First-principles data

crystal & space group & theory & net moment per formula unit [μB] \\
\hline
VO(H$_{2}$PO$_{2}$)$_{2}$·H$_{2}$O & C2/c & r2SCAN+U+rVV10 & 1.00 \\